formula  space group  functional  result
Ba2Fe(BO3)2  P-1  r2SCAN+U  E(VB) − E(VB−1) in the spin channel of the valence-band maximum 1.18 eV
monoclinic potassium yttrium titanium sulfide (K3Y2TiS6)  C2/m, No. 12  DFT-r2SCAN  E(VB) − E(VB−1) in the spin channel of the valence-band maximum 1.33 eV
MnSb2H4F16  P-1  r2SCAN+U+rVV10  E(VB) − E(VB−1) in the spin channel of the valence-band maximum 0.14 eV; splitting between the highest spin-up and highest spin-down valence states 2.35 eV
monoclinic cobalt neptunium iodide (CoNpI6)  C2/m, No. 12  r2SCAN+U+rVV10  E(VB) − E(VB−1) in the spin channel of the valence-band maximum 0.05 eV
trigonal CrSnSbO6  P-31c, No. 163  r2SCAN+U  E(VB) − E(VB−1) in the spin channel of the valence-band maximum 0.02 eV
hexagonal NdUH2Br4  P-6m2, No. 187  r2SCAN+rVV10  E(VB) − E(VB−1) in the spin channel of the valence-band maximum 0.01 eV
Li2CoF5  C2/c  r2SCAN+U  E(VB) − E(VB−1) in the spin channel of the valence-band maximum 0.00 eV
monoclinic sodium plutonium tin selenide (Na2PuSn3Se6)  C2/m, No. 12  r2SCAN+rVV10  E(VB) − E(VB−1) in the spin channel of the valence-band maximum 0.02 eV
monoclinic tantalum vanadium oxide (TaVO4)  C2/m, No. 12  r2SCAN+U  E(VB) − E(VB−1) in the spin channel of the valence-band maximum 0.01 eV
K2MnTe2  Ibam  r2SCAN+rVV10  E(VB) − E(VB−1) in the spin channel of the valence-band maximum 0.01 eV
monoclinic lanthanum zinc manganese oxide (La2ZnMnO6)  C2/m, No. 12  r2SCAN+U  E(VB) − E(VB−1) in the spin channel of the valence-band maximum 0.00 eV
monoclinic lithium protactinium vanadium sulfide (Li3PaV2S6)  C2/m, No. 12  DFT-r2SCAN  E(VB) − E(VB−1) in the spin channel of the valence-band maximum 0.00 eV
monoclinic Ag2USb2S6  C2/m, No. 12  DFT-r2SCAN  E(VB) − E(VB−1) in the spin channel of the valence-band maximum 0.03 eV
triclinic MnV(PO4)2F2  P-1, No. 2  r2SCAN+U  E(VB) − E(VB−1) in the spin channel of the valence-band maximum 0.15 eV
rhombohedral cesium bismuth manganese bromide (CsBiMn2Br8)  R32, No. 155  r2SCAN+U+rVV10  E(VB) − E(VB−1) in the spin channel of the valence-band maximum 0.00 eV
cubic LiEu2(CN2)Br3  Fd-3m, No. 227  DFT-r2SCAN  E(VB) − E(VB−1) in the spin channel of the valence-band maximum 0.00 eV
monoclinic KEuPS4  P21/m, No. 11  r2SCAN+rVV10  E(VB) − E(VB−1) in the spin channel of the valence-band maximum 0.00 eV; splitting between the highest spin-up and highest spin-down valence states 2.45 eV
monoclinic cesium silver bismuth chloride (CsAgBiCl6)  C2, No. 5  r2SCAN+rVV10  E(VB) − E(VB−1) in the spin channel of the valence-band maximum 0.18 eV
cubic cesium sodium iron fluoride (Cs2NaFeF6)  Fm-3m, No. 225  r2SCAN+U  E(VB) − E(VB−1) in the spin channel of the valence-band maximum 0.00 eV
monoclinic barium nickel iron oxide (BaNi3FeO8)  C2/m, No. 12  r2SCAN+U  E(VB) − E(VB−1) in the spin channel of the valence-band maximum 0.16 eV
orthorhombic silver magnesium uranium sulfide (AgMgUS4)  Imma, No. 74  DFT-r2SCAN  E(VB) − E(VB−1) in the spin channel of the valence-band maximum 0.00 eV
trigonal TlMnAsI6  P312, No. 149  r2SCAN+U+rVV10  E(VB) − E(VB−1) in the spin channel of the valence-band maximum 0.18 eV
monoclinic CmPN2  C2/c, No. 15  DFT-r2SCAN  E(VB) − E(VB−1) in the spin channel of the valence-band maximum 0.34 eV
monoclinic sodium chromium vanadium oxide (NaCrVO5)  C2/c, No. 15  r2SCAN+U  E(VB) − E(VB−1) in the spin channel of the valence-band maximum 0.00 eV